Ca2Ta2O7 (space group Fd-3m) by HSE06 -> unit cell volume 1135 Å³, number of formula units Z 8
FeCl2·2H2O (space group #12) by r2SCAN+rVV10 -> volume of the conventional unit cell 215.1 Å³, number of atoms in the cell 18
Zr3O3N2 (space group #2) by r2SCAN -> cell volume (16 atoms) 230.9 Å³
B3PAsSb (space group #156) by LAK -> conventional cell volume (6 atoms) 89.12 Å³
L11 PtPd by PBEsol -> unit cell volume (hexagonal axes) 88.47 Å³, number of formula units Z 3, volume per atom 14.75 Å³
Ta3O7F (space group #65) by r2SCAN -> unit cell volume 312.0 Å³, number of formula units Z 2
SrCa8P (space group #164) by PBEsol -> volume of the unit cell 401.2 Å³, number of atoms in the cell 10
Mg2FeF6 (space group #136) by r2SCAN+U -> cell volume V 203.6 Å³, number of atoms in the cell 18, volume per atom 11.31 Å³
V6BC3 (space group #38) by PBEsol -> cell volume (Z = 2) 181.7 Å³, volume per atom 9.087 Å³
AgGaHf2O6 (space group #123) by PBEsol -> unit-cell volume 130.0 Å³, number of formula units Z 1, volume per atom 13.00 Å³
NaNiSn (space group Pnma) by OFR2 -> unit cell volume (12 atoms) 227.8 Å³
Sn2Si3Ge5 (space group #119) by PBEsol -> unit cell volume (20 atoms) 478.0 Å³
NaCa5Ni4O12 (space group C2) by r2SCAN+U -> unit cell volume 490.2 Å³, number of formula units Z 2, volume per atom 11.14 Å³
Sn2SSe (space group Pmm2) by PBE -> volume of the unit cell (4 atoms) 107.4 Å³
Ti2Mn3Ru (space group P63/mmc) by r2SCAN -> cell volume V 169.6 Å³, number of formula units Z 2
BN (boron nitride) (space group #42) by rev-vdW-DF2 -> unit cell volume 71.58 Å³, number of formula units Z 4, volume per atom 8.947 Å³